Computed values

compound & space group & functional & result \\
\hline
WFe2Ni & P4/mmm & r²SCAN & cell volume V 47.44 Å³; number of formula units Z 1 \\
ZrNi2Si2 & I4/mmm, No. 139 & r²SCAN & cell volume V (10 atoms) 135.6 Å³ \\
zinc molybdate (ZnMoO4) & P21/c, No. 14 & HSE & cell volume V (Z = 4) 628.2 Å³ \\
InAl3P2As2 & Cmm2, No. 35 & PET-OMAD-S (machine-learned potential) & cell volume V 364.6 Å³; number of atoms in the cell 16 \\